Task: estimate the r2SCAN+rVV10 shifted to the HSE06 gap result for monoclinic Be4P6S18 (C2/m).
Answer: long-wavelength limit of the optical refractive index n∞ 2.31, ε∞ 5.36, refractive index n (λ = 589 nm) 2.42, birefringence in the long-wavelength limit 0.182, birefringence (λ = 589 nm) 0.219 and Abbe no. 16

Task: estimate the r2SCAN meta-GGA result for the (10-10) surface of hexagonal Ge3SSc5 (P63/mcm) (Ge-terminated, with Sc beneath).
Answer: work function Φ 4.68 eV

Task: estimate the r2SCAN+rVV10 result for monoclinic Ba2S7Si2Zn (C2/c).
Answer: shear elastic modulus 20.4 GPa, tensile modulus 53.1 GPa, Poisson ratio 0.30, density 3.42 g/cc, hydrostatic bulk modulus 43.7 GPa and Ranganathan–Ostoja-Starzewski anisotropy index 0.60

Task: estimate the r2SCAN+U result for SrBiFeTiO6 (R3).
Answer: energy above the hull (EAH) 21 meV per atom, density 6.65 g/cc and E_form (SOC) -2.431 eV/atom